DFT results

Formula & Symmetry & Theory & Volume of the conventional unit cell (Z = 2) [Å³] \\
\hline
Os$_{3}$Gd$_{2}$B$_{5}$ & C2, #5 & r2SCAN & 277.4 \\